Computed values

At the DFT-r2SCAN level, hexagonal triuranium octoxide shows a cell volume (11 atoms) of 165.8 Å³.
According to DFT-r2SCAN, Cs₃KMoWO₈ [P3m1, #156] has a unit cell volume of 306.8 Å³ and a number of formula units Z of 1.
According to PET-OMat-S (machine-learned potential), SrSnMoO₆ [P312, #149] has a conventional cell volume (9 atoms) of 134.8 Å³.
At the PET-OMAD-S (machine-learned potential) level, InGaAs₂ [P3m1, #156] shows a conventional cell volume of 306.1 Å³ and a number of formula units Z of 3.